Computed values

With PBE, we obtain for monoclinic Br2 H3 Mn5 O8 (space group Pm) a volume of the unit cell (Z = 1) of 266.0 Å³.
With r2SCAN, we obtain for tetragonal Se4 V1 Y1 (space group I4_1/a) a volume of the conventional unit cell (Z = 4) of 604.2 Å³.
With LDA, we obtain for NaCl-type yttrium(III) phosphide a unit-cell volume (8 atoms) of 171.4 Å³.
With HSE06, we obtain for α-aluminum trihydride a conventional cell volume (hexagonal axes) of 197.3 Å³, a number of atoms in the cell of 24 and a volume per atom of 8.220 Å³.